PET-MAD-S 1.6 (machine-learned potential) predicts that Ga2Pt3 (space group P-3m1) (remark: doubtful: this method may have relaxed the cell to another structure than the given one) has a cell volume of 80.32 Å³, a number of atoms in the cell of 5 and a volume per atom of 16.06 Å³.

MACE-MPA-0+D3(BJ) (machine-learned potential) predicts that AgH2OCl (space group Pmma) has a unit cell volume (10 atoms) of 139.5 Å³.

r2SCAN+U+rVV10 gives Mn2MgCsI8 (space group R-3) a volume of the conventional unit cell (hexagonal axes) of 1400 Å³ and a number of atoms in the cell of 36.

GAM gives ordered PbSe0.2Te0.8 (space group C2/m) a unit cell volume of 748.6 Å³ and a number of atoms in the cell of 20.

r2SCAN meta-GGA gives BaH2 (space group P63/mmc) a unit-cell volume of 102.3 Å³, a number of formula units Z of 2 and a volume per atom of 17.05 Å³.

r2SCAN+rVV10 predicts that Sc3Sb2Te (space group P63/mmc) has a volume of the unit cell of 302.6 Å³ and a number of atoms in the cell of 12.

r2SCAN+D4 gives TiI3Br (space group Pc) a unit-cell volume of 370.7 Å³ and a number of formula units Z of 2.

GGA-PBE gives Pb4SeS3 (space group Pm-3m) a unit cell volume of 225.5 Å³, a number of atoms in the cell of 8 and a volume per atom of 28.19 Å³.